Simulation summary

When VRhIr4 in Cmmm, #65 is calculated with r2SCAN, the bare conduction-electron plasma energy Ep is 5.85 eV, the minimum unscreened plasma energy over polarizations is 4.65 eV, the plasmonic FOM (−Re ε/Im ε) at 633 nm is 0.32, the solar absorptance at zero transmittance is 26 %, the luminous transmittance of a 10 nm thick film is 8 % and the hyperbolic spectral bandwidth Δ(ħω) is 0.00 eV. We ran r2SCAN on VPbO2 in R-3m, #166 (+2% uniaxial strain along [11-20]) (remark: doubtful: the cells may be in different spin or electronic states, so their differences needn't come from the stated change) and found that its lowest zone-centre optic mode frequency (negative when imaginary) is -487.9 cm^-1. We ran r2SCAN on AgAsTeO6 in P-31c, #163 and found that its distance between the nearest arsenic and oxygen atoms is 1.85 Å, its distance between the nearest tellurium and oxygen atoms is 1.94 Å and its distance between the nearest silver and oxygen atoms is 2.48 Å. When La3AuN in Ima2, #46 is calculated with r²SCAN+rVV10, the average Bader volume of La is 24.1 Å^3, the average Bader volume of Au is 39.2 Å^3 and the average Bader volume of N is 15.4 Å^3. When the cubic cadmium sulfide (110)/rhombohedral strontium nitride iodide (10-14) heterojunction is calculated with r²SCAN+rVV10 with HSE06 band edges, the valence-band offset (CdS minus Sr2NI) is -1.18 eV and the conduction-band offset (CdS minus Sr2NI) is -1.87 eV. When LaPd2SbP in P4/nmm, #129 is calculated with r2SCAN, the DOS within ~0.4 eV of EF is 0.368 states/eV per atom. We ran r²SCAN + SOC on La2CoFeO6 in Fm-3m, #225 and found that its magnetic anisotropy constant K is -0.082 MJ/m³ and its magneto-crystalline anisotropy energy E_MCA is -0.059 meV per magnetic atom. When Cd2Sn2As3P in C2 is calculated with r²SCAN+rVV10, the a-axis lattice thermal conductivity at 300 K (r2SCAN, phonon BTE) is 8.60 W/m·K, the lattice contribution to the thermal conductivity along b at 300 K (Boltzmann transport, r2SCAN meta-GGA) is 8.18 W/m·K, the κL,c(300 K) from DFT (r2SCAN) + phonon BTE is 7.89 W/m·K, the phonon mean free path at 50% cumulative lattice thermal conductivity at 300 K (BTE, r2SCAN) is 234.5 nm, the average lattice thermal conductivity κL at 300 K without isotope scattering (Boltzmann transport equation, r2SCAN) is 8.32 W/m·K and the relative weight of four-phonon processes in the scattering of heat-conducting phonons at 300 K from r2SCAN with van der Waals interactions is 19.9 %. We ran r²SCAN+rVV10 on PtIn2Bi2Se2 in C2/m, #12 and found that its R at λ = 450 nm is 51 %, its R at λ = 550 nm is 48 %, its R at λ = 633 nm is 47 % and its R at λ = 650 nm is 48 %. When ZnGa2ZrN4 in I-4, #82 is calculated with r2SCAN, the E_form is -0.8 eV per atom. When CsYTe3O8 in R-3, #148 is calculated with r²SCAN0, the calculated bandgap energy is 5.7 eV. We ran r2SCAN on Sc2MgZrC in P4/mmm, #123 and found that its ρλ along the worst axis is 29.0 ×10⁻¹⁶ Ω m². We ran Eliashberg theory (on r²SCAN's linear response, with PBEsol's spin-orbit correction) on Zr6NiBi2 in P-62m, #189 and found that its λ × mean-squared phonon energy from r2SCAN (SOC correction included, if any) is 123 meV² and its logarithmic average phonon frequency ω_log in r2SCAN, including any spin-orbit correction is 14.1 meV. We ran r²SCAN+rVV10 on KAuSe2 in P4/mbm (at 300 K) and found that its median vg (heat carriers, highest-κ direction) is 2.0 km/s and its median τph (heat carriers, highest-κ direction) is 9.7 ps. When VW6O12 in P1, #1 is calculated with r2SCAN, the atomic volume is 13 Å^3/atom. We ran linear response in r²SCAN on Ti8N2H in C2/m and found that its λ is 0.49. We ran r2SCAN on Zr6Fe2Cu in Immm, #71 and found that its maximum sphere-projected spin moment is 0.89 μB. We ran HSE06 on an O vacancy defect complexed with a N dopant on an O site in rock-salt magnesium oxide (remark: N_O–v_O(+5) may not be converged) and found that its binding energy (> 0 is attractive) for (N_O–Vac_O)^5+ from N_O^3+ + Vac_O^2+ is -1.02 eV. We ran r2SCAN on glaserite-type Cs3NaMo2O8(0001) (top layer half a layer of Cs, then O) and found that its outward displacement of the outermost Cs atoms relative to the slab centre is -0.28 Å. When Fe3GaO4F4 in P1 is calculated with r²SCAN+U, the G is 54 GPa and the Young's modulus E is 144 GPa. We ran r2SCAN on B2 uranium arsenide and found that its distance between the nearest uranium and arsenic atoms is 3.07 Å. We ran r2SCAN on infinite-layer CaCuO2 (at 300 K) and found that its median free path of the heat carriers is 10 nm, its v_median of heat-carrying phonons is 4.0 km/s and its median phonon scattering time for heat-carrying modes is 2.8 ps. When Ta2NbGe2 in P4/mbm, #127 is calculated with HSE06, the atomic volume is 16 Å^3/atom. When Y5NiIn2 in Pbam, #55 is calculated with r2SCAN, the In 5p orbital occupancy per atom is 2.6 and the band center ε_5p − EF of occupied In states is -1.53 eV.